When Sn3Sb2Te [Fddd, orthorhombic] is calculated with r2SCAN+rVV10, the hull distance is 24 meV/atom, the E_coh is 3.16 eV/atom, the Fermi-level density of states is 0.46 per eV per atom, the bare electronic specific heat coefficient γ is 6.48 mJ/(mol K²), the density ρ is 6.90 g/cm^3 and the formation energy with SOC is -0.075 eV/atom.
When YbAg2 [Imma, orthorhombic] is calculated with r2SCAN, the hull distance is 0.0 meV/atom, the E_coh is 2.89 eV/atom, the Fermi-level density of states is 0.57 per eV per atom, the bare electronic specific heat coefficient γ is 4.05 mJ/(mol K²), the density ρ is 9.67 g/cm^3 and the formation energy with SOC is -0.306 eV/atom.